Calculated properties

[r²SCAN+rVV10 shifted to the HSE06 gap] Rb3MgGe2Br9 (No. 164): theoretical offset of the absorption onset above the band gap = 0.09 eV, photon energy hν at the 10 per micron onset of direct absorption = 2.98 eV, direct absorption coefficient at 589 nm = 0.00 per μm, ideal solar cell efficiency η (thickness L = 0.5 μm, direct absorption) = 9.8 %
[r²SCAN+rVV10 shifted to the HSE06 gap] C32H26N2O12 (No. 2): theoretical offset of the absorption onset above the band gap = 0.00 eV, photon energy hν at the 10 per micron onset of direct absorption = 1.65 eV, direct absorption coefficient at 589 nm = 0.00 per μm, ideal solar cell efficiency η (thickness L = 0.5 μm, direct absorption) = 11.1 %